DFT results

We ran SCAN on HgTl4P4Te (space group R3m) (remark: doubtful: it includes the strain energy of another functional's geometry) and found that its enthalpy of formation is 0.13 eV per atom.
When a Sb-on-Sn substitution (Sb_Sn) in SnZnTi₂ (space group P4/mmm, no. 123) (substitution level 1/8) is calculated with PBEsol, the density of states within about 0.4 eV of the Fermi energy is 0.779 states/eV per atom.
We ran r2SCAN on RuLiRbO₄ (space group P6₃, no. 173) and found that its magnetization M is 0.00 μB per atom.
When ordered Si₀.₅Sn₀.₅ (space group Pmma, no. 51) is calculated with OFR2, the cell volume per atom is 26.6 Å³ per atom.
When Pt₃Ni₃Pd₂Fe₂ (space group P1, no. 1) is calculated with r2SCAN-L, the magnetization M is 1.00 μB per atom.
When C₂₀H₁₂Cl₄N₂O₂ (space group P1̄, no. 2) is calculated with r2SCAN+rVV10, the magnitude of the N quadrupole coupling constant is 3.44 MHz and the max. NQR freq. (N) is 2.81 MHz.
When Li in an interstitial position (Liᵢ) in monoclinic WO₃ (space group P2₁/c, no. 14) is calculated with HSE06, the ε(0/1+) − Ev is 2.90 eV and the Ec − ε(0/1+) is 0.00 eV.
We ran r2SCAN + spin-orbit coupling on negative charge carriers (e⁻) in SeS₂ (space group C2, no. 5) and found that its Seebeck coefficient (1e+18 cm⁻³ doping, 300 K) is -523 μV K⁻¹, its Seebeck coefficient (1e+19 cm⁻³ doping, 300 K) is -329 μV K⁻¹, its Seebeck coefficient (1e+20 cm⁻³ doping, 300 K) is -168 μV K⁻¹ and its Seebeck coefficient (1e+21 cm⁻³ doping, 300 K) is -84 μV K⁻¹.
When AgRhMg₄ (space group P4/mmm, no. 123) (at 4.5 GPa) is calculated with HSE06, the density of states within about 0.2 eV of the Fermi energy is 0.222 states/eV per atom.
We ran r2SCAN+rVV10, against HSE06's band edges on a Cu-on-Hg substitution (Cu_Hg) in HgAg₂GeTe₂S₂ (space group C2, no. 5) and found that its acceptor level above the VBM is 0.07 eV and its trap depth of the deepest defect level, relative to the nearest band edge is 0.07 eV.
When OsGd₃O₇ (space group Amm2, no. 38) is calculated with r2SCAN, the nearest-neighbour Os–O distance is 1.94 Å and the nearest-neighbour Gd–O distance is 2.24 Å.
When PtNi₃Te₈ (space group C2/m, no. 12) is calculated with r2SCAN+rVV10, the bulk modulus B is 55 GPa.